First-principles data

We ran r²SCAN on interstitial Ta diffusion in SiGe [F-43m] (ordered zinc-blende, 1+ charge state, unpaired electrons: 2) and found that its E_mig for 3D diffusion is 2.03 eV.
We ran r²SCAN on Na2PO3F [P212121] and found that its m*_h,a is 16 mₑ and its m_h* along c is 30 mₑ.
We ran r2SCAN+rVV10 and r2SCAN on claudetite II (As2O3) and found that its averaged LO-phonon energy E_LO is 62 meV.
When C12H14CdCl2N2 [P21/c] is calculated with r2SCAN+rVV10, the density-of-states mass of conduction electrons is 3.8 mₑ, the effective density of states at the conduction band edge at 300 K is 1.9e+20 cm^-3, the ΔE to next CB is 0.00 eV, the m_h is 2.3 mₑ, the m*_DOS,h is 4.5 mₑ and the valence-band effective DOS at 300 K is 2.4e+20 cm^-3.
When In2F3 [C2/m] is calculated with r²SCAN (remark: without LO-TO splitting), the highest Γ-point phonon frequency is 385 cm^-1.
We ran r²SCAN on Ag6(BO4)(SO4) [I41/amd] and found that its ħω_p is 0.81 eV, its √⟨v_F²⟩ is 1.07 ×10⁵ m/s, its ρλ is 93.1 ×10⁻¹⁶ Ω m², its plasma frequency along the direction where it is lowest is 0.65 eV, its maximum plasma frequency is 1.05 eV and its figure of merit ρλ along the optimal transport axis is 73.1 ×10⁻¹⁶ Ω m².
We ran r²SCAN on CrIr2 [Pnma] and found that its elastic stiffness constant C44 is 156 GPa, its elastic stiffness constant C55 is 184 GPa and its elastic stiffness constant C66 is 169 GPa.
We ran r²SCAN on Ho5Ni2Bi [I4/mcm] and found that its σ_abs/V for a small spherical nanoparticle in water at λ = 400–700 nm is 19 μm²/μm³ and its σ_abs/V for a small spherical nanoparticle in water at λ = 700–1350 nm is 6.1 μm²/μm³.
We ran r2SCAN+rVV10 with HSE06 band edges on the ZrN(100)/1L ZrSe2 junction (remark: this method failed a lab check: a barrier's change between two contacts, against spectra) and found that its Schottky barrier height for electrons is 0.185 eV and its Schottky barrier height for holes is 0.857 eV.
We ran r²SCAN on MgNi2In2 [P-3m1] and found that its CIE 1976 lightness is 73, its CIELAB a* is -5, its CIELAB yellow-blue coordinate b* is -4 and its C* (CIELAB color) is 7.
We ran r²SCAN on MgZn3GaAsSe4 [R3m] and found that its cell volume per atom is 23 Å3/atom.
When In5N2P3 [Imm2] is calculated with vdW-DF-cx (remark: doubtful: it includes the strain energy of another functional's geometry), the E_form is -0.1 eV per atom.
When Pd2AgZn [P4/mmm] is calculated with r²SCAN, the 300 K lattice-scattering resistivity in the basal plane is 2.717 μΩ·cm, the ρ_ph(300 K) along c is 2.893 μΩ·cm, the EPC constant λ is 0.112 and the electron mean free path λ (300 K) is 46.59 nm.
When C7H9NO [P21/c] is calculated with HSE06, the computed smallest direct band-gap energy E_g,dir is 4.05 eV and the bandgap calculated with spin–orbit coupling (SOC) is 4.05 eV.
When La2Fe [C2/m] is calculated with r²SCAN, the La 5d orbital occupancy per atom is 2.4, the centroid of the occupied La 5d PDOS (E_F = 0) is -1.24 eV, the La 4f orbital occupancy per atom is 0.1, the centroid of the occupied La 4f PDOS (E_F = 0) is -0.94 eV, the Fe 3d orbital occupancy per atom is 6.7 and the centroid of the occupied Fe 3d PDOS (E_F = 0) is -2.27 eV.
When an isolated sheet of Pd2Se3 [Cmcm] (3L) is calculated with rVV10, the valence band maximum below the vacuum level is 4.9 eV.
We ran r²SCAN on MoZnGa2 [I4/mmm] and found that its Mo-site V_zz is -10.1 ×10²¹ V/m², its asymmetry parameter of the electric field gradient at Mo is 0.00, its Mo quadrupolar coupling magnitude is 5.37 MHz, its position of the highest-frequency peak in the molybdenum NQR spectrum is 1.61 MHz, its Zn-site V_zz is 7.38 ×10²¹ V/m² and its asymmetry parameter of the electric field gradient at Zn is 0.00.
When Eu3Ga2As4 [C2/c] is calculated with r2SCAN+rVV10, the relative change in magnetic moment per unit volumetric strain, (dM/M)/(dV/V) is 0.00 and the bulk modulus is 51.7 GPa.
We ran r2SCAN+D3(BJ)-ATM on Au on the Mo site in Mo2C [P-31m] (substituted fraction x = 1/18) (remark: doubtful) and found that its substitutional energy is 2.6 eV.
We ran r2SCAN+rVV10 on a-Ge38Se34S28 (at.%) (remark: a learned potential made the glass) and found that its average Born effective charge of Ge is 2.37 e, its average Born effective charge of S is -1.59 e and its average Born effective charge of Se is -1.36 e.
We ran r2SCAN shifted to the HSE06 gap on Rb3Ac2PuO6 [C2/m] and found that its zero-frequency electronic refractive index is 1.89, its electronic part of the relative permittivity (ε_el) is 3.56, its real refractive index (589 nm) is 1.96, its long-wavelength birefringence is 0.097, its birefringence at 589 nm is 0.132 and its optical absorption edge at 1 μm⁻¹ (direct transitions only) is 2.44 eV.
When a-Mg0.57Si0.36Ti0.07O1.226N0.136 is calculated with a learned potential, the volumetric mass density is 2.853 g/cm³, the number density is 83.107 atoms/nm³ and the average cation coordination is 4.588.
We ran PBEsol on CuAu-type InGaAs2 (+3% uniaxial deformation along [001], cell otherwise fixed) and found that its softest optical mode frequency at q = 0 (negative if unstable) is 60.23 cm^-1.
We ran r²SCAN on CaTiTeO6 [P312] and found that its bulk-to-shear modulus ratio is 2.06, its longitudinal sound velocity v_L is 6.39 km s⁻¹, its shear-wave speed c_s is 3.47 km s⁻¹, its mean sound speed is 3.87 km s⁻¹, its Debye characteristic temperature is 492 K and its minimum phonon thermal conductivity is 1.4 W m⁻¹ K⁻¹.